DFT results

B2 HoMg(100)/cubic Ag3PO4(100) stack / r2SCAN+rVV10 with HSE06 band edges (remark: this method failed a lab check: a barrier's change between two metals on one substrate; 4f levels left out) / φ_Bn -0.0384 eV / φ_Bp 1.81 eV
Fe/AlGaN2(000-1) stack / r2SCAN with HSE06 band edges (remark: this method failed its lab check) / φ_Bn 1.96 eV / φ_Bp 2.23 eV